{"compound": "Fe2(C2O4)(HPO4)2·4H2O", "space_group": "P2_1/c", "method": "r2SCAN+U+rVV10", "∂Eg/∂p [meV/GPa]": 14.2, "calculated volume deformation potential of the band gap aV [eV]": -0.56, "calculated direct band gap deformation potential ∂Eg,dir/∂ln V [eV]": -0.55, "relative change in magnetic moment per unit volumetric strain, (dM/M)/(dV/V)": 0.00, "incompressibility K [GPa]": 39.6}
{"compound": "SrPdCuSb2", "space_group": "P4/nmm", "system": "Mössbauer hyperfine parameters of 121Sb", "method": "DFT (r2SCAN)", "⟨δ⟩ relative to InSb [mm/s]": 0.34}
{"compound": "MgAlSi", "space_group": "P4/nmm", "method": "DFT (r2SCAN)", "spectral width of the hyperbolic regime [eV]": 0.00, "mean imaginary dielectric constant ε₂ due to interband transitions at wavelengths of 800 to 2500 nm": 28}
{"compound": "Ca2ZnSbN", "space_group": "P4/mmm", "system": "free holes", "method": "r2SCAN + SOC", "remark": "The undoped crystal's own electrons and holes change the coefficient by 10 μV/K or more up to 10²¹ per cm³ at 300 K, up to 10²¹ at 600 K and up to 10²¹ at 900 K, and the second set's often at heavier doping and lower temperature too. Those values hang on the overlap, and on giving electrons and holes the same relaxation time. r2SCAN can close a real gap. HSE06 gives these bands no gap", "S (300 K, doping 1e+18 cm⁻³) [uV/K]": 15, "S (300 K, doping 1e+19 cm⁻³) [uV/K]": 15, "S (300 K, doping 1e+20 cm⁻³) [uV/K]": 15, "S (300 K, doping 1e+21 cm⁻³) [uV/K]": 13}
{"compound": "α-aluminium oxide", "system": "Zn_Al-Ca_Al complex", "method": "hybrid DFT (HSE06)", "remark": "the host may rearrange around Ca_Al–Zn_Al(+2)", "spin magnetic moment in the +2 charge state [μB]": 2}
{"compound": "V6PtIn", "space_group": "Pm-3", "method": "DFT (r2SCAN)", "In NQCC (absolute value) [MHz]": 11.1, "highest NQR transition frequency for In [MHz]": 1.84}
{"compound": "GaAl2Te3", "space_group": "C2/m", "method": "r2SCAN+rVV10", "cell volume per atom [Å^3/atom]": 31}
{"compound": "As2TeSe2 (100) surface", "space_group": "C2/m", "system": "terminated by Te over As, from the bulk band edges", "method": "r2SCAN+rVV10", "E_vac − E_CBM [eV]": 4.3}
{"compound": "La3AlO6", "space_group": "Cmc2_1", "system": "temp. 300 K", "method": "DFT (r2SCAN)", "size of cubic forces relative to harmonic forces in per cent for classical thermal motion": 16, "percent 4-phonon contribution to τ⁻¹ of heat-carrying phonons": 7, "coherence contribution to lattice thermal conductivity in percent": 12}
{"compound": "ThZnAsN", "space_group": "R-3m", "method": "DFT (r2SCAN)", "in-plane (ab) hole effective mass [m₀]": 0.37, "mh* (∥ c) [m₀]": 1.9}
{"compound": "InSbTe2", "space_group": "R3m", "system": "temp. 300 K", "method": "r2SCAN+rVV10", "lattice contribution to the thermal conductivity [W/(m·K)]": 0.64, "κ_lat without phonon-isotope scattering [W/(m·K)]": 0.64, "lattice thermal conductivity κL for 100 nm grains [W/(m·K)]": 0.57, "lattice thermal diffusivity αL [mm²/s]": 0.51, "heat capacity at constant volume (Cv) [MJ/(m³ K)]": 1.25, "heat-capacity-weighted relative anharmonic linewidth (% of phonon frequency)": 4.7}
{"compound": "RbSc5Te8", "space_group": "C2/m", "method": "r2SCAN+rVV10", "centroid of the Rb-projected phonon DOS [cm^-1]": 44, "centroid of the Sc-projected phonon DOS [cm^-1]": 188, "centroid of the Te-projected phonon DOS [cm^-1]": 100}